{"formula": "rhombohedral SrZr4As6O24", "sg": "R-3", "case": "Si at the As position (Si_As)", "xc": "r2SCAN with HSE06 band edges", "remark": "further charges may be stable", "charge-state transition level (0/-) referenced to the VBM [eV]": 1.47, "charge-state transition level (0/-) under the CBM [eV]": 4.94}
{"formula": "orthorhombic Bi2La4S9", "sg": "Pnma", "case": "interstitial S (S_i)", "xc": "r2SCAN+rVV10 with HSE06 band edges", "remark": "further charges may be stable", "charge-state transition level (0/2-) referenced to the VBM [eV]": 1.69, "charge-state transition level (0/2-) under the CBM [eV]": 0.02}
{"formula": "LiInMo3O8", "sg": "P3m1", "case": "Li vacancy", "xc": "r2SCAN with HSE06 band edges", "remark": "further charges may be stable", "charge-state transition level (0/-) referenced to the VBM [eV]": 0.79, "charge-state transition level (0/-) under the CBM [eV]": 1.90}
{"formula": "Mg4TeSe2S", "sg": "P-4m2", "case": "Mg vacancy, site 2g at 0 0.5 0.15", "xc": "r2SCAN+rVV10 with HSE06 band edges", "charge-state transition level (-/2-) referenced to the VBM [eV]": 2.11, "charge-state transition level (-/2-) under the CBM [eV]": 0.75}
{"formula": "alpha-bismuth orthotantalate", "case": "missing Ta atom (v_Ta)", "xc": "r2SCAN with HSE06 band edges", "charge-state transition level (0/2-) referenced to the VBM [eV]": 1.34, "charge-state transition level (0/2-) under the CBM [eV]": 3.11, "charge-state transition level (2-/3-) referenced to the VBM [eV]": 1.65, "charge-state transition level (2-/3-) under the CBM [eV]": 2.80}
{"formula": "amorphous Hf18.18La18.18O63.64", "case": "Ru at the Hf position (Ru_Hf), mean of the individual site values", "xc": "DFT-HSE06", "remark": "this method failed its lab check; a learned potential made the glass", "charge-state transition level (2+/+) referenced to the VBM [eV]": 0.62, "charge-state transition level (2+/+) under the CBM [eV]": 4.72, "charge-state transition level (+/0) referenced to the VBM [eV]": 2.08, "charge-state transition level (+/0) under the CBM [eV]": 3.25, "charge-state transition level (0/-) referenced to the VBM [eV]": 2.83, "charge-state transition level (0/-) under the CBM [eV]": 2.50}
{"formula": "monoclinic GaBiTe", "sg": "Cm", "case": "H interstitial (H_i)", "xc": "DFT-HSE06", "charge-state transition level (+/-) referenced to the VBM [eV]": 0.88, "charge-state transition level (+/-) under the CBM [eV]": 0.61}
{"formula": "monoclinic MgPSeS2", "sg": "C2/m", "case": "Cl at the S position (Cl_S)", "xc": "r2SCAN+rVV10 with HSE06 band edges", "charge-state transition level (+/0) referenced to the VBM [eV]": 1.45, "charge-state transition level (+/0) under the CBM [eV]": 2.00, "charge-state transition level (0/-) referenced to the VBM [eV]": 1.81, "charge-state transition level (0/-) under the CBM [eV]": 1.64}